Calculated properties

crystal; space group; method; density of states at the Fermi level [per eV per atom]
Ba2BiHfO6; I4/m; r2SCAN; 0.25